* Ba2CdBi2 in Cmc21: DFT-PBEsol formation energy -0.79 eV/atom
* cubic La4Rh7Sb6 in #229: DFT (r2SCAN) (remark: metallic, and in good metals electrons carry most of the heat) K/G 2.38, P-wave velocity VP 4.38 km/s, S-wave velocity VS 2.27 km/s, Debye-averaged speed of sound 2.54 km/s, TD 273 K, κph,min 0.64 W m⁻¹ K⁻¹
* SiSbS3 in R-3: r2SCAN+D3(BJ) atomic volume 23.2 Å³ per atom
* LaAsS in Pnma, holes: r2SCAN + spin-orbit coupling (remark: The undoped crystal's own electrons and holes change the coefficient by 10 μV/K or more up to 10¹⁸ per cm³ at 300 K, up to 10¹⁹ at 600 K and up to 10²⁰ at 900 K, and the second set's often at heavier doping and lower temperature too. Those values, of which some even have their sign reversed, hang on the gap, and on giving electrons and holes the same relaxation time. r2SCAN usually makes a gap too narrow. HSE06 gives these bands a gap of 0.10 eV) max. power factor/τ (T = 300 K) 9.4 ×10¹⁰ W/(m K² s), max. power factor/τ (T = 600 K) 12 ×10¹⁰ W/(m K² s), max. power factor/τ (T = 900 K) 21 ×10¹⁰ W/(m K² s)
* monoclinic Ga3N3Ti2V4 in #15: DFT (r2SCAN) elastic stiffness C46 1.1 GPa
* orthorhombic H6Mg2Na2Ni in #62, vacancy on the H sublattice (VH), 8d site (0.22, 0.48, 0.87): hybrid DFT (HSE06) (0/+1) donor level above the valence band 0.98 eV, (0/+1) donor level below the conduction band 1.62 eV, (-1/0) acceptor level above the valence band 1.52 eV, (-1/0) acceptor level below the conduction band 1.08 eV
* FrZnI3 in Cmc21: r2SCAN+rVV10 first-neighbor distance r(Zn–I) 2.58 Å, first-neighbor distance r(Fr–I) 3.99 Å
* ZnMnTeO6 in P-31c: r2SCAN+U magnitude of ms(Mn) with SOC 2.59 μ_B